First-principles data

[r2SCAN] Y4Ga2O (P21/m): resistivity times mean free path along worst axis = 79.4 ×10⁻¹⁶ Ω m², spin polarisation of current = 6 %
[r2SCAN] Sr2AuGa3Al4 (P-4m2): resistivity times mean free path along worst axis = 64.7 ×10⁻¹⁶ Ω m²
[r2SCAN] CaY2Si2 (P4/mbm): resistivity times mean free path along worst axis = 43.6 ×10⁻¹⁶ Ω m²
[r2SCAN] Rh2CuInB (P4/mmm): resistivity times mean free path along worst axis = 21.5 ×10⁻¹⁶ Ω m²
[r²SCAN+rVV10] PtV2Te6 (C2/m): resistivity times mean free path along worst axis = 68.7 ×10⁻¹⁶ Ω m²
[r2SCAN] alpha-VIr: resistivity times mean free path along worst axis = 25.7 ×10⁻¹⁶ Ω m²
[r2SCAN] La3NiGa3 (C2/m): resistivity times mean free path along worst axis = 33.2 ×10⁻¹⁶ Ω m²
[r2SCAN] WPt5 (Cmmm): resistivity times mean free path along worst axis = 16.5 ×10⁻¹⁶ Ω m²
[r2SCAN] CaPt5P2 (Immm): resistivity times mean free path along worst axis = 23.0 ×10⁻¹⁶ Ω m²
[r2SCAN] Sc4RuGa3 (P4/mmm): resistivity times mean free path along worst axis = 28.0 ×10⁻¹⁶ Ω m²
[r2SCAN] Y3Mg3Rh2Ga (P-62m): resistivity times mean free path along worst axis = 29.8 ×10⁻¹⁶ Ω m²
[r2SCAN] HoOsB2 (Pnma): resistivity times mean free path along worst axis = 36.7 ×10⁻¹⁶ Ω m²
[r2SCAN] EuAl2Si2 (P-3m1): resistivity times mean free path along worst axis = 63.6 ×10⁻¹⁶ Ω m², spin polarisation of current = 38 %
[r²SCAN+rVV10] Pr9Sb5O5 (P4/n): resistivity times mean free path along worst axis = 143 ×10⁻¹⁶ Ω m²
[r2SCAN] CaAg3Al2 (P6/mmm): resistivity times mean free path along worst axis = 16.0 ×10⁻¹⁶ Ω m²
[r2SCAN] SrAu5Si2Bi (P4/mmm): resistivity times mean free path along worst axis = 25.1 ×10⁻¹⁶ Ω m²